V$_{7}$Rh (space group Im$\bar{3}$m) was studied in DFT-r2SCAN, where its cell volume equals 210.9 Å³, its number of formula units Z equals 2 and its volume per atom equals 13.18 Å³.

CaGa$_{4}$ (space group C2/m) was studied in MACE-MPA-0 (machine-learned potential), where its volume of the unit cell (Z = 2) equals 205.4 Å³.

Within r²SCAN+D3(BJ)-ATM, C$_{4}$H$_{6}$N$_{4}$O$_{3}$Se$_{2}$ (space group P$\bar{1}$) is found to have a unit cell volume (Z = 2) of 425.6 Å³.

LuScS$_{2}$Cl$_{2}$ (space group Pmm2) was studied in PET-OMAD-S+D3(BJ) (machine-learned potential), where its unit cell volume equals 134.2 Å³ and its number of atoms in the cell equals 6.